Q: What does DFT (r2SCAN) give for CaY2Co (Pnma, No. 62)?
A: The total spin moment is 0.00 μB/formula unit.

Task: estimate the DFT (r2SCAN) result for NaSbSe2 (P-1, No. 2).
Answer: magnetic moment 0.00 μB per formula unit